| Formula | Theory | Work of separation [J m⁻²] | Shortest interatomic distance across the interface [angstrom] |
|---|---|---|---|
| PbS(100) on Ca₃PN(100) | r2SCAN+rVV10 | 0.985 | 2.16 |